r²SCAN predicts that HfNi5 (space group F-43m) has a magnetic moment per atom of 0.2 μ_B/atom.

GGA-PBEsol gives NbCo$_{6}$Ti$_{5}$ (space group Cmmm, #65) (at 8 GPa) a magnetic moment per atom of 0.3 μ_B/atom.